First-principles data

## GdB2C in Cmmm
r2SCAN results
volume of the unit cell: 94.08 Å³
number of atoms in the cell: 8

## tetragonal CuAgIn12Bi2 in I4/mmm
HSE06 results
volume of the unit cell (Z = 2): 824.6 Å³

## tetragonal Ir8Ag in I4/mmm
PBEsol results
volume of the unit cell (18 atoms): 264.6 Å³

## SnSi3Ge3C in Cm
BEEF-vdW results
volume of the unit cell (16 atoms): 324.6 Å³

## tetragonal LiLuF4
PBE0 results
volume of the unit cell (Z = 4): 278.9 Å³

## Zn5STe4 in I4/mmm
PET-OMat-S (machine-learned potential) results
volume of the unit cell (20 atoms): 482.6 Å³

## cubic LiBe2B in Fm-3m
PBE results
volume of the unit cell (16 atoms): 118.1 Å³

## orthorhombic ZrVFe in Imma
r2SCAN results
volume of the unit cell (12 atoms): 189.6 Å³
volume per atom: 15.80 Å³

## InNbO3 in P21/c
r2SCAN results
volume of the unit cell (Z = 4): 290.6 Å³

## tetragonal ThCo2Ge2 in I4/mmm
r2SCAN results
volume of the unit cell: 166.8 Å³
number of atoms in the cell: 10

## orthorhombic CoCrSb in Pnma
PBEsol results
volume of the unit cell: 175.6 Å³
number of formula units Z: 4

## Mo2VN3 in P-6
PET-OMat-S (machine-learned potential) results
volume of the unit cell (Z = 1): 61.83 Å³

## hexagonal ZnSe in P63/mmc
PBEsol results
volume of the unit cell: 74.14 Å³
number of atoms in the cell: 4

## orthorhombic Ba2CdS3 in Pnma
rev-vdW-DF2 results
volume of the unit cell: 689.8 Å³
number of atoms in the cell: 24

## rhombohedral Ti2CrMo3 in R-3m
r2SCAN results
volume of the unit cell (hexagonal axes): 286.1 Å³
number of atoms in the cell: 18
volume per atom: 15.89 Å³

## orthorhombic Pd2GeAs in Pmc21
r2SCAN results
volume of the unit cell: 133.4 Å³
number of atoms in the cell: 8
volume per atom: 16.68 Å³